DFT results

formula  space group  case  theory  remark  result
DyCoSi3  I4mm  on the lattice of DyIrSi3  PBEsol  -  D(E) averaged from about 0.2 eV below to about 0.2 eV above EF 1.724 states/eV per atom; spin polarization near EF -82.31 %; largest on-site spin moment 4.665 Bohr magnetons
HfZn2Ge  P4/mmm  -  PBEsol  -  D(E) averaged from about 0.2 eV below to about 0.2 eV above EF 0.355 states/eV per atom; Fermi-surface average of vF 7.305 10⁵ m/s; G_Hill 60.05 GPa; Hill Young's modulus EH 153.7 GPa; elastic modulus C11 202.9 GPa; elastic modulus C12 87.58 GPa
Mo7Ni3  C2/m  lattice fixed to that of Fe7Ni3  PBEsol  -  D(E) averaged from about 0.2 eV below to about 0.2 eV above EF 0.594 states/eV per atom
TiNbMoAl5  P4/mmm  -  HSE06  -  D(E) averaged from about 0.2 eV below to about 0.2 eV above EF 0.363 states/eV per atom
Ga2Al3NSb4  R3m  -  PBEsol  -  D(E) averaged from about 0.2 eV below to about 0.2 eV above EF 0.160 states/eV per atom
IrRh2Al3  Cmmm  -  vdW-DF3-opt2  -  D(E) averaged from about 0.2 eV below to about 0.2 eV above EF 0.350 states/eV per atom
ZrTe2  R-3m  -  optB88-vdW  -  D(E) averaged from about 0.2 eV below to about 0.2 eV above EF 0.333 states/eV per atom
SnSeTe  P21/m  -  r2SCAN+D3(BJ)  -  D(E) averaged from about 0.2 eV below to about 0.2 eV above EF 0.143 states/eV per atom
ordered SnS1.5Te0.5  Pmc21  2D sheet, 1 monolayer  PBEsol+D3(BJ)  -  D(E) averaged from about 0.2 eV below to about 0.2 eV above EF 0.137 states/eV per atom
VGe  P213  -  LDA+SOC  -  D(E) averaged from about 0.2 eV below to about 0.2 eV above EF 0.552 states/eV per atom
Hf4NbC3N2  R-3m  -  PBEsol  -  D(E) averaged from about 0.2 eV below to about 0.2 eV above EF 0.221 states/eV per atom
HfPtPdAg  I-4m2  -  HSE06  -  D(E) averaged from about 0.2 eV below to about 0.2 eV above EF 0.292 states/eV per atom; Fermi-surface average of vF 6.931 10⁵ m/s; G_Hill 76.52 GPa; Hill Young's modulus EH 201.4 GPa; elastic modulus C11 237.5 GPa; elastic modulus C12 143.2 GPa
CaScAu2Ga2  P-3m1  -  vdW-DF3-opt1  -  D(E) averaged from about 0.2 eV below to about 0.2 eV above EF 0.411 states/eV per atom
PdCu2Al3  P4/mmm  ε_biax = +0.8% in the (001) plane  HSE12  -  D(E) averaged from about 0.2 eV below to about 0.2 eV above EF 0.162 states/eV per atom
Mn4CuAl5  P4/mmm  -  TASK  -  D(E) averaged from about 0.2 eV below to about 0.2 eV above EF 0.447 states/eV per atom; spin polarization near EF -33.62 %; largest on-site spin moment 3.304 Bohr magnetons
La2YMg  Pmmm  -  MS0  -  D(E) averaged from about 0.2 eV below to about 0.2 eV above EF 1.154 states/eV per atom; Fermi-surface average of vF 2.607 10⁵ m/s
Ba5Ag  P4/mmm  (110) surface, t_film = 5.9 Å  r2SCAN  -  D(E) averaged from about 0.2 eV below to about 0.2 eV above EF 1.295 states/eV per atom
TiRuRhTl  F-43m  -  LDA (VWN)  -  D(E) averaged from about 0.2 eV below to about 0.2 eV above EF 0.200 states/eV per atom; Fermi-surface average of vF 3.370 10⁵ m/s
HfAg  P4/nmm  -  HSE06  -  D(E) averaged from about 0.2 eV below to about 0.2 eV above EF 0.420 states/eV per atom; Fermi-surface average of vF 5.742 10⁵ m/s
ordered W0.375Mo0.625  Imm2  lattice fixed to that of Nb3Mo5  HISS  -  D(E) averaged from about 0.2 eV below to about 0.2 eV above EF 0.364 states/eV per atom
Mg8Ag6Sn  R-3  (11-20) surface, t_film = 8.0 Å  HSE06  doubtful  D(E) averaged from about 0.2 eV below to about 0.2 eV above EF 0.287 states/eV per atom
MgGa3  Pm-3m  -  SCAN  -  D(E) averaged from about 0.2 eV below to about 0.2 eV above EF 0.326 states/eV per atom
NbNi4Ga  C2/m  -  r2SCAN  -  D(E) averaged from about 0.2 eV below to about 0.2 eV above EF 0.647 states/eV per atom
Mn2CoS2O4  Cm  +1.6% uniaxial strain along [010], other dimensions held  LDA  -  D(E) averaged from about 0.2 eV below to about 0.2 eV above EF 0.420 states/eV per atom; spin polarization near EF 72.31 %; largest on-site spin moment 2.681 Bohr magnetons
TaMo3  Fm-3m  (110) surface, t_film = 13.4 Å  PBEsol  doubtful  D(E) averaged from about 0.2 eV below to about 0.2 eV above EF 0.679 states/eV per atom
CaRhNiSi2  I-4m2  (100) surface, t_film = 7.9 Å  HSE06  -  D(E) averaged from about 0.2 eV below to about 0.2 eV above EF 0.507 states/eV per atom
Zr2NiAu3  P4mm  -  PBEsol  -  D(E) averaged from about 0.2 eV below to about 0.2 eV above EF 0.448 states/eV per atom
LaNiO2  P4/mmm  -1.6% biaxial strain in the (001) plane  HSE06  -  D(E) averaged from about 0.2 eV below to about 0.2 eV above EF 0.077 states/eV per atom; spin polarization near EF 65.85 %; largest on-site spin moment 0.975 Bohr magnetons
PdCd  -  slab model of the (110) surface, thickness ~11 Å, Ag replacing the outermost Cd atoms  TM  doubtful  D(E) averaged from about 0.2 eV below to about 0.2 eV above EF 0.323 states/eV per atom
Ti2VGe2  P4/mbm  -  r2SCAN  -  D(E) averaged from about 0.2 eV below to about 0.2 eV above EF 0.529 states/eV per atom
BaAu2Al2  P4/nmm  pressure: 0.5 GPa  TM  -  D(E) averaged from about 0.2 eV below to about 0.2 eV above EF 0.612 states/eV per atom
Ti2TaCr  P4/mmm  -  MS1  -  D(E) averaged from about 0.2 eV below to about 0.2 eV above EF 1.405 states/eV per atom; Fermi-surface average of vF 3.076 10⁵ m/s